With HSE06, we obtain for stannite Cu2ZnGeS4 (I-42m) (+2.4% uniaxial strain along [001], other dimensions held) a lowest zone-center optical phonon frequency (negative if imaginary) of 82.44 1/cm.